Computed values

formula & symmetry & theory & E$_f$ [eV atom⁻¹] \\
\hline
titanium aluminium carbide 312 & P6$_3$/mmc & r2SCAN & -0.88 \\
PdPt$_2$Sb$_2$ & R$\bar{3}$m & MS1 & -0.48 \\
ZnSb$_2$ & P4$_1$2$_1$2 & r2SCAN+rVV10 & -0.05 \\
Sc$_3$SiC & Pm$\bar{3}$m & HSE06 & -0.80 \\